Q: What does rVV10 give for trigonal SrH2S2 in P-3m1, trigonal?
A: The unit cell volume (5 atoms) is 108.2 Å³.

Q: What does AM05 give for trigonal TiW2CN2 in P3m1, trigonal?
A: The unit cell volume is 59.92 Å³, the number of formula units Z is 1 and the volume per atom is 9.987 Å³.

Task: estimate the WC result for defect chalcopyrite HgGa2Te4 in I-4, tetragonal.
Answer: unit cell volume (14 atoms) 447.5 Å³

Task: estimate the MS1 result for hexagonal ScSF in P6_3/mmc, hexagonal.
Answer: unit cell volume 88.60 Å³ and number of formula units Z 2

Task: estimate the mBEEF result for Ti5TaAu2 in P-4m2.
Answer: unit cell volume (Z = 1) 130.7 Å³ and volume per atom 16.34 Å³

Q: What does MACE-MPA-0 (machine-learned potential) give for monoclinic Ga2Al2PSb3 in C2, monoclinic?
A: The unit cell volume is 433.7 Å³ and the number of formula units Z is 2.

Q: What does SevenNet-0 (machine-learned potential) give for rhombohedral InAlO3 in R32, rhombohedral?
A: The unit cell volume (hexagonal axes) is 327.4 Å³ and the number of formula units Z is 6.

Q: What does r2SCAN+D3(BJ) give for orthorhombic SiC in Imm2, orthorhombic?
A: The unit cell volume (Z = 10) is 209.4 Å³.

Q: What does MACE-MPA-0 (machine-learned potential) give for hexagonal LaPtPdIn in P6_3mc, hexagonal?
A: The unit cell volume is 182.0 Å³ and the number of atoms in the cell is 8.

Q: What does r2SCAN meta-GGA give for LiTi2O2 in R-3m?
A: The unit cell volume (hexagonal axes, 15 atoms) is 161.2 Å³.

Q: What does r2SCAN+rVV10 give for Mg3ZnO4 in P63/mmc?
A: The unit cell volume is 176.0 Å³, the number of formula units Z is 2 and the volume per atom is 11.00 Å³.

Task: estimate the r2SCAN meta-GGA result for Yb2ReOs3 in P63/mmc.
Answer: unit cell volume (12 atoms) 210.7 Å³

Task: estimate the r2SCAN meta-GGA result for orthorhombic YCuZn3 in Cmcm, orthorhombic.
Answer: unit cell volume 343.4 Å³ and number of formula units Z 4

Q: What does vdW-DF give for vacancy-ordered double perovskite Rb2TiCl6?
A: The unit cell volume is 1085 Å³ and the number of formula units Z is 4.

Q: What does PET-OMat-S (machine-learned potential) give for MgPd2Ag in Fm-3m?
A: The unit cell volume is 260.9 Å³ and the number of atoms in the cell is 16.

Q: What does r2SCAN+rVV10 give for orthorhombic GeS?
A: The unit cell volume is 167.5 Å³, the number of atoms in the cell is 8 and the volume per atom is 20.94 Å³.

Task: estimate the r2SCAN+rVV10 result for monoclinic BiCuSe3 in C2/m, monoclinic.
Answer: unit cell volume (20 atoms) 532.6 Å³

Task: estimate the PBE+U+D3(BJ) result for Mg5ZnSe6 in P4/mmm.
Answer: unit cell volume (12 atoms) 236.8 Å³ and volume per atom 19.73 Å³

Task: estimate the HSE06 hybrid DFT result for orthorhombic CaIr2Ge2 in Fmmm, orthorhombic.
Answer: unit cell volume 357.4 Å³ and number of atoms in the cell 20

Q: What does optB86b-vdW give for cubic GaN?
A: The unit cell volume is 92.38 Å³ and the number of formula units Z is 4.

Q: What does r2SCAN meta-GGA give for hexagonal HfBe5 in P6/mmm, hexagonal?
A: The unit cell volume (6 atoms) is 60.72 Å³.

Q: What does r2SCAN meta-GGA give for monoclinic Ba3RhAs3 in C2/m, monoclinic?
A: The unit cell volume (140 atoms) is 4396 Å³.

Task: estimate the r2SCAN meta-GGA result for YPtBi in F-43m.
Answer: unit cell volume 301.0 Å³ and number of formula units Z 4

Task: estimate the r2SCAN+rVV10 result for C5H6N2 in P212121.
Answer: unit cell volume 448.2 Å³, number of formula units Z 4 and volume per atom 8.620 Å³

Q: What does PET-OMat-S (machine-learned potential) give for orthorhombic ZnGeN2 in Pmc2_1, orthorhombic?
A: The unit cell volume is 93.74 Å³ and the number of atoms in the cell is 8.

Task: estimate the MACE-MPA-0 (machine-learned potential) result for tetragonal W3Mo4 in I4/mmm, tetragonal.
Answer: unit cell volume 221.5 Å³ and number of formula units Z 2

Q: What does PET-MAD-S 1.6+D3(BJ) (machine-learned potential) give for rhombohedral SnC in R3m, rhombohedral?
A: The unit cell volume (hexagonal axes) is 477.6 Å³, the number of formula units Z is 15 and the volume per atom is 15.92 Å³.

Q: What does r2SCAN+U give for rhombohedral MgMnTi2O6 in R3, rhombohedral?
A: The unit cell volume (hexagonal axes) is 317.1 Å³ and the number of atoms in the cell is 30.

Q: What does r2SCAN+rVV10 give for hexagonal Zr2BeGeTe in P-6m2, hexagonal?
A: The unit cell volume (Z = 1) is 93.15 Å³ and the volume per atom is 18.63 Å³.

Q: What does r2SCAN meta-GGA give for tetragonal Zr6PdZn in I4/mmm, tetragonal?
A: The unit cell volume (Z = 2) is 334.4 Å³.

Task: estimate the rVV10 result for triclinic C10H12N2O8Te2 in P-1, triclinic.
Answer: unit cell volume 371.1 Å³ and number of formula units Z 1

Task: estimate the DFT (PBEsol) result for monoclinic CaAu2SiSTe3 in Cm, monoclinic.
Answer: unit cell volume (Z = 2) 440.4 Å³